First-principles data

[DFT (r2SCAN)] Ta2V2AuC3 (P63/mmc): 5d orbital population per Ta atom (occupied states) = 3.8, 3d orbital population per V atom (occupied states) = 3.8, vanadium 3d band centre (filled states only, Fermi level at zero) = -2.40 eV, 5d orbital population per Au atom (occupied states) = 9.6, gold 5d band centre (filled states only, Fermi level at zero) = -4.61 eV, 2p orbital population per C atom (occupied states) = 3.4